Simulation summary

| crystal | symmetry | system | theory | remark | result |
|---|---|---|---|---|---|
| Cu2ZnSiS2Te2 | C2 | - | r2SCAN+D4+SOC | - | formation energy per atom -0.43 eV atom⁻¹ |
| Si(100)/ZnGeAs₂(100) heterostructure, fit 2 | - | - | r2SCAN+rVV10 with dielectric-dependent hybrid r2SCAN band edges | this method missed its lab check | hole barrier from Si into ZnGeAs₂ -0.47 eV; electron barrier from ZnGeAs₂ into Si -0.33 eV |
| NdMn2Si2 | I4/mmm | (101) surface, ending in half a plane of Nd over Mn | DFT (r2SCAN) | - | direction-averaged surface stress (tensile positive) 0.2 N/m |
| Co₂MnPt₈ | C2/m, #12 | -2% (100) biaxial strain | DFT (PBEsol) | - | a-axis lattice constant 14.08 Å; length of lattice vector b 3.762 Å; unit-cell parameter c 5.959 Å; density 18.84 g/cm³; mean NN distance 2.627 Å; minimum distance from Mn to its nearest neighbors 2.659 Å |
| Br₃RbYb | Pnma, #62 | - | r2SCAN+rVV10 | - | electron effective mass for density of states calculations 0.32 m_e; conduction band effective density of states N_c at 300 K 4.5e+18 cm^-3; ΔE to next CB 0.69 eV; m_dh* 46 m_e; 300 K effective density of valence-band states N_V 7.8e+21 cm^-3; energy spacing of the two uppermost valence bands 0.00 eV |
| Ba₂Cu₃Ge₄Pd | P4̄m2, #115 | - | DFT (r2SCAN) | - | reflectivity at 450 nm 34 %; reflectivity at 550 nm 55 %; reflectivity at 633 nm 62 %; reflectivity at 650 nm 62 % |
| GaLaMn | P4/nmm, #129 | - | SevenNet-0 (machine-learned potential) | not the ground state | elastic constant C44 8.97 GPa; isotropic Poisson ratio (VRH) 0.409; longitudinal sound speed in the polycrystalline material 2.948 km s⁻¹; v_t (polycrystal) 1.156 km s⁻¹; θ_D from the mean sound velocity 137.9 K |
| C7H3ClN2O2 | P-1 | - | HSE06+D3(BJ) | - | calculated minimum vertical band gap 3.848 eV |
| Ba₄PdSb₂(211) slab | I4̄2d, #122 | - | r2SCAN+rVV10 | perhaps lowered by a distortion | specific surface energy 0.59 J m⁻² |
| AgGe₃Rh₂Sc₃ | Amm2, #38 | - | DFT (PBEsol) | - | formation energy per atom -0.88 eV atom⁻¹ |
| Al₅CaPd₂ | Immm, #71 | - | DFT (r2SCAN) | - | wavelength at the reflectance minimum 570 nm; reflectance at the dip minimum 52 % |
| Pd4AgAu3 | P2/m | - | DFT (r2SCAN) | - | Pd 4d partial density of states at the Fermi level per eV per Pd atom 0.78; Ag 4d partial density of states at the Fermi level per eV per Ag atom 0.048; Au 5d partial density of states at the Fermi level per eV per Au atom 0.11 |
| Heusler AlHfNi₂ | Fm3̄m, #225 | - | DFT-LDA | - | compression modulus 187 GPa |
| Al₅MnNi₂ | I4/mmm, #139 | - | DFT (r2SCAN) | - | shear modulus 78.9 GPa; Young's modulus E 196 GPa; Poisson's ratio 0.24; density 4.84 g/cm³; bulk modulus B 128 GPa; universal elastic anisotropy index 0.67 |
| Te₃Ti | Cmcm, #63 | - | rev-vdW-DF2 | - | calculated band gap E_g 0.00 eV |
| AlCdO₄Sc | R3m, #160 | - | PET-OMAD-S (machine-learned potential) | without LO-TO splitting | highest phonon wavenumber at q = 0 (without LO–TO splitting) 691 cm-1 |
| ordered Mg₀.₁₂₅Zn₀.₈₇₅O | P3m1, #156 | cerium substituting for zinc, 1b site (1/3, 2/3, 0.5) | r2SCAN with HSE06 band edges | further charges may be stable | no-phonon line energy for hole trapping by the defect in charge state +1 1.71 eV; lattice relaxation energy for hole capture by the +1 charge state 0.50 eV; average vibrational quantum for hole capture by a center of charge +1 63 meV; lower-bound estimate of the Huang–Rhys parameter S for hole trapping in charge state +1 8.0; classical barrier for nonradiative hole capture in charge state +1 0.72 eV; PL peak position for radiative hole capture by the +1 charge state 1.21 eV |
| AlCuZr₂ | Amm2, #38 | - | DFT (r2SCAN) | - | free-carrier plasma energy without interband screening 3.73 eV; lowest unscreened intraband plasma energy over electric-field directions 2.62 eV; lowest volume plasmon energy E_p 15.82 eV; solar-weighted absorptance of an optically thick sample 45 %; visible light transmittance of a 10 nm film 32 %; width of the hyperbolic frequency range 0.00 eV |
| B₆CrH₁₆ | P1̄, #2 | - | r2SCAN+rVV10 | - | energy above hull (E_hull) 37 meV per atom; cohesive energy E_c 3.48 eV atom⁻¹; density 1.19 g/cm³ |
| O₃WZn | Fddd, #70 | - | r2SCAN+U | - | average volume per atom 11.7 Å^3/atom |
| Ca4Mn3RuSi4 | P-4m2 | - | DFT (r2SCAN) | - | (ρλ)_max (worst transport axis) 831 ×10⁻¹⁶ Ω m²; current spin polarization -22 % |
| W4B3 | C2/m | (111) surface | DFT (r2SCAN) | - | electron work function 5.05 eV |
| Ba₉Ca₂Sr | P4/mmm, #123 | - | DFT (r2SCAN) | - | root-mean-square Fermi velocity 2.96 ×10⁵ m/s; ω_p,max 1.87 eV |
| C₈H₈N₂O₂ | C2/c, #15 | at 4.5 gigapascals | r2SCAN+D4 | doubtful | hole effective mass (harmonic mean over directions) 2.208 m_e |
| cubic BiK₃ | - | - | r2SCAN+rVV10 shifted to the HSE06 gap | - | refractive index in the long-wavelength limit 2.79; electronic dielectric constant 7.79; index of refraction n for 589 nm light 3.45; lowest photon energy with direct absorption coefficient α_dir ≥ 1 μm⁻¹ 0.82 eV; calculated absorption threshold measured from the band-gap energy 0.04 eV; lowest photon energy with direct absorption coefficient α_dir ≥ 10 μm⁻¹ 1.91 eV |
| BBe₂Co | Pnma, #62 | - | DFT (r2SCAN) | - | formation energy per atom -0.20 eV atom⁻¹ |
| hexagonal GaN | - | complex formed by iron substituting for gallium and arsenic substituting for nitrogen | hybrid DFT (HSE06) | - | association energy (Fermi level at the valence band maximum, isolated defects minus complex) 0.99 eV; association energy (Fermi level in the middle of the gap, isolated defects minus complex) 0.21 eV; association energy (Fermi level at the conduction band minimum, isolated defects minus complex) 0.32 eV; association energy (neutral pair from neutral constituents, isolated defects minus complex) 0.21 eV |
| MoS₄Se₂Ta₂ | P3m1, #156 | - | r2SCAN+rVV10 | - | saturation magnetization 0.083 T; spin polarization ratio at the Fermi level -47 % |
| AlN₇Sc₆(001) slab | C2/m, #12 | film thickness 13.8 Å | mBEEF | doubtful: it includes the strain energy of another functional's geometry | specific surface energy 1.93 J m⁻² |
| ZrSiSe(001)/Cu₂CdGeTe₄(110) interface | - | - | r2SCAN+rVV10 | this method failed a lab check: work of separation | work of separation W_sep 0.336 J m⁻² |
| CaCuMg₆O₈ | P4/mmm, #123 | - | DFT (r2SCAN) | - | magnetization M 0.06 μB/atom |
| AgCuSnTe₄Zn | I4̄, #82 | chromium substituting for tin, growth conditions most conducive to defect formation | r2SCAN+rVV10 with HSE06 band edges | - | E_form (E_F at midgap) 1.22 eV |